CaPt3Si2 (space group P6/mmm) | r2SCAN | cell volume: 101.9 Å³ | number of atoms in the cell: 6 | volume per atom: 16.98 Å³
trigonal Ga2Ti6O (space group P-3m1, no. 164) | HISS | cell volume (9 atoms): 129.9 Å³ | volume per atom: 14.44 Å³
LaNiGaSi (space group Cmcm) | r2SCAN | cell volume: 301.8 Å³ | number of formula units Z: 4
orthorhombic BGaAlP3 (space group Imm2, no. 44) | SevenNet-l3i5+D3(BJ) (machine-learned potential) | cell volume: 193.3 Å³ | number of atoms in the cell: 12